DFT results

Task: estimate the r²SCAN + SOC result for Ni₄MnLa₂Ge₃ (P4̄m2).
Answer: magnetic anisotropy constant K 0.096 MJ/m³ and MCA energy 0.10 meV per magnetic atom

Q: What does r²SCAN + SOC give for C14 Co₂Ta (P6₃/mmc)?
A: The magnetic anisotropy constant K is -2.04 MJ/m³, the MCA energy is -0.25 meV per magnetic atom and the spin magnetisation is 0.96 T.

Q: What does r²SCAN + SOC give for Ni₄MnCa₂As₃ (P4̄m2)?
A: The magnetic anisotropy constant K is 0.072 MJ/m³ and the MCA energy is 0.072 meV per magnetic atom.

Task: estimate the r²SCAN + SOC result for Pt₄MoV (Pmmm).
Answer: magnetic anisotropy constant K 0.42 MJ/m³ and MCA energy 0.23 meV per magnetic atom

Q: What does r²SCAN + SOC give for Pt₂Pd₃Ni₃ (Immm)?
A: The magnetic anisotropy constant K is 0.18 MJ/m³, the MCA energy is 0.041 meV per magnetic atom and the spin magnetisation is 0.48 T.

Q: What does r²SCAN + SOC give for In₅FeSc (P4/mmm)?
A: The magnetic anisotropy constant K is -0.66 MJ/m³ and the MCA energy is -0.63 meV per magnetic atom.

Task: estimate the r²SCAN + SOC result for AgPd₉Fe₂ (P4/mmm).
Answer: magnetic anisotropy constant K -0.32 MJ/m³ and spin magnetisation 0.64 T

Q: What does r²SCAN + SOC give for HfTiMn2 (P4/mmm)?
A: The magnetic anisotropy constant K is 13.0 MJ/m³, the MCA energy is 2.7 meV per magnetic atom, the magnetic anisotropy field H_K is 48 T, the κ (magnetic hardness) is 5.89, the BH_max limit is 94 kJ/m³ and the spin magnetisation is 0.69 T.

Task: estimate the r²SCAN + SOC result for RuCoTiSi (F4̄3m).
Answer: magnetic anisotropy constant K -0.23 MJ/m³ and MCA energy -0.072 meV per magnetic atom

Task: estimate the r²SCAN + SOC result for MnRh3Al2 (P-3m1).
Answer: magnetic anisotropy constant K 0.19 MJ/m³, MCA energy 0.095 meV per magnetic atom, magnetic anisotropy field H_K 0.71 T, κ (magnetic hardness) 0.73, BH_max limit 88 kJ/m³ and spin magnetisation 0.67 T

In the lab, CoFe2 (phase not stated) shows a saturation magnetisation of 2.43 T (298 K, saturation induction, approximate composition).
Task: estimate the r²SCAN + SOC result for CoFe₂ (Cmmm).
Answer: magnetic anisotropy constant K 0.35 MJ/m³, MCA energy 0.025 meV per magnetic atom, magnetic anisotropy field H_K 0.36 T, κ (magnetic hardness) 0.27, BH_max limit 596 kJ/m³ and spin magnetisation 2.46 T

Task: estimate the r²SCAN + SOC result for ZnCoHf₂ (P4/mmm).
Answer: magnetic anisotropy constant K 1.94 MJ/m³ and MCA energy 0.81 meV per magnetic atom

Task: estimate the r²SCAN + SOC result for Al₂MnHf (Cmcm).
Answer: magnetic anisotropy constant K 2.27 MJ/m³, MCA energy 0.94 meV per magnetic atom, magnetic anisotropy field H_K 12 T, κ (magnetic hardness) 3.42, BH_max limit 48 kJ/m³ and spin magnetisation 0.49 T

Task: estimate the r²SCAN + SOC result for HfZr2Co2 (P4/mbm).
Answer: magnetic anisotropy constant K 2.16 MJ/m³ and MCA energy 0.59 meV per magnetic atom

Q: What does r²SCAN + SOC give for FeBa₂SbO₆ (Fm3̄m)?
A: The magnetic anisotropy constant K is -0.16 MJ/m³ and the MCA energy is -0.13 meV per magnetic atom.

Q: What does r²SCAN + SOC give for KMnScTe3 (Cmcm)?
A: The magnetic anisotropy constant K is 0.12 MJ/m³ and the MCA energy is 0.14 meV per magnetic atom.

Q: What does r²SCAN + SOC give for iseite (Mo₃Mn₂O₈)?
A: The magnetic anisotropy constant K is 0.14 MJ/m³ and the MCA energy is 0.063 meV per magnetic atom.

Task: estimate the r²SCAN + SOC result for MnNaK₂F₆ (I4/mmm).
Answer: magnetic anisotropy constant K 0.85 MJ/m³, MCA energy 0.75 meV per magnetic atom, magnetic anisotropy field H_K 6.5 T, κ (magnetic hardness) 3.15, BH_max limit 21 kJ/m³ and spin magnetisation 0.33 T

Q: What does r²SCAN + SOC give for V3Rh3Pd2 (Immm)?
A: The magnetic anisotropy constant K is 0.091 MJ/m³.

Q: What does r²SCAN + SOC give for AlFe₈Zr₃ (P3m1)?
A: The magnetic anisotropy constant K is 0.058 MJ/m³, the MCA energy is 0.0078 meV per magnetic atom and the spin magnetisation is 1.01 T.

Task: estimate the r²SCAN + SOC result for MoBr₂Cl (Pmmn).
Answer: magnetic anisotropy constant K 0.23 MJ/m³ and MCA energy 0.17 meV per magnetic atom

Task: estimate the r²SCAN + SOC result for Mn₂CdTl₃F₉ (P3̄m1).
Answer: magnetic anisotropy constant K -0.025 MJ/m³ and MCA energy -0.019 meV per magnetic atom

Task: estimate the r²SCAN + SOC result for Zn₃Rh₃Mn (R3̄m).
Answer: magnetic anisotropy constant K 0.61 MJ/m³, MCA energy 0.40 meV per magnetic atom, magnetic anisotropy field H_K 3.2 T, κ (magnetic hardness) 1.84, BH_max limit 46 kJ/m³ and spin magnetisation 0.48 T

Task: estimate the r²SCAN + SOC result for VHfCrO₆ (P4₂nm).
Answer: magnetic anisotropy constant K 0.037 MJ/m³, MCA energy 0.022 meV per magnetic atom and spin magnetisation 0.36 T